DFT results

At the HSE06 level, Pd₂CuSn₄ in R3̄m, rhombohedral shows a volume of the conventional unit cell (hexagonal axes, Z = 3) of 436.6 Å³ and a volume per atom of 20.79 Å³. At the PET-OMAD-S (machine-learned potential) level, TaNb₄Mo in Cmmm, orthorhombic shows a volume of the conventional unit cell of 205.6 Å³, a number of formula units Z of 2 and a volume per atom of 17.13 Å³. At the MACE-MPA-0 (machine-learned potential) level, Co₆Zn₂BN in P4/mmm, tetragonal shows a volume of the conventional unit cell of 107.0 Å³ and a number of formula units Z of 1. According to rev-vdW-DF2, HfZrVSe₆ in R3, rhombohedral has a volume of the conventional unit cell (hexagonal axes, 27 atoms) of 625.1 Å³. At the r2SCAN+rVV10 level, BaGeTeO6 in P312 shows a volume of the conventional unit cell (9 atoms) of 130.8 Å³. According to r2SCAN, Y₂CuHfO₆ in P2₁/c, monoclinic has a volume of the conventional unit cell of 487.6 Å³ and a number of atoms in the cell of 40. At the r2SCAN level, TmZn₅ in P6/mmm, hexagonal shows a volume of the conventional unit cell (Z = 1) of 97.08 Å³ and a volume per atom of 16.18 Å³. At the mBEEF level, Ti₂ZnSn in I4/mmm, tetragonal shows a volume of the conventional unit cell of 135.9 Å³ and a number of atoms in the cell of 8.